Formula & Symmetry & System & lab value & Functional & Remark & Result \\
\hline
V2URbO8 & No. 164 & - & - & r²SCAN+U & - & field gradient Vzz (Rb) -2.21 ×10²¹ V/m²; field gradient's asymmetry (Rb) 0.00; quadrupole coupling size (Rb) 7.12 MHz; highest NQR line (Rb) 3.56 MHz; field gradient Vzz (V) -2.70 ×10²¹ V/m²; field gradient's asymmetry (V) 0.00 \\
C18H12F3NO3 & No. 2 & - & - & r²SCAN+rVV10 & - & electron density of states mass 15 m_e; effective density of conduction states at 300 K 1.4e+21 per cm³; distance to the next conduction band 0.04 eV; hole mass 24 m_e; hole density of states mass 13 m_e; effective density of valence states at 300 K 1.2e+21 per cm³ \\
amorphous Se0.82Sb0.11S0.07 & - & - & - & r²SCAN+rVV10 & a learned potential made the glass & harmonic heat capacity (500 K) 0.305 J/(g K); harmonic heat capacity (600 K) 0.306 J/(g K) \\
RuNb2Ti & No. 216 & under 9 GPa pressure & - & hybrid DFT (HSE06) & - & lowest optical phonon at the zone centre (negative if imaginary) 192.3 cm⁻¹ \\
Al8Ge & No. 139 & - & - & DFT (r2SCAN) & - & resistivity times mean free path along worst axis 6.63 ×10⁻¹⁶ Ω m² \\
Cu5Sc4Y & No. 123 & - & - & DFT (r2SCAN) & - & plasma frequency 4.71 eV; rms Fermi velocity 5.09 ×10⁵ m/s; resistivity times mean free path 11.6 ×10⁻¹⁶ Ω m²; lowest plasma frequency 3.40 eV; highest plasma frequency 5.25 eV; resistivity times mean free path along best axis 9.44 ×10⁻¹⁶ Ω m² \\
InS (101) grown on PtS2 (0001) & - & - & - & r²SCAN+rVV10 & - & work of separation 0.447 J/m²; shortest distance across 2.94 Å; interface dipole -0.0527 eV \\
film of KF (100) on hexagonal GaN (10-10), fit 2 & - & - & - & r²SCAN+rVV10 with HSE06 band edges & - & valence offset (film less substrate) -4.08 eV; conduction offset (film less substrate) 1.13 eV \\
AlAsO4 & No. 4 & - & AlAsO4 (trigonal, P3121): refractive index 1.596 (at 589.6 nm) & DFT (PBEsol) & - & lowest optical phonon at the zone centre (negative if imaginary) -37.32 cm⁻¹; mean electronic relative permittivity 2.394; long-wavelength refractive index (mean over directions) 1.547 \\
C12H15ClN4O7 & No. 2 & - & - & r²SCAN+rVV10 shifted to the HSE06 gap & - & refractive index at 589 nm (at 30° from c) 1.62; refractive index at 589 nm (at 37° from b) 1.99; refractive index at 589 nm (at 54° from a) 2.51 \\
Ti4GeN2 & No. 63 & - & - & mTASK & - & density of states within about 0.4 eV of the Fermi level 0.435 states/eV per atom \\
MnSiO3 & R-3 & +1.6% biaxial strain in the (0001) plane & - & OFR2 & - & net magnetic moment 0.00 μB per atom \\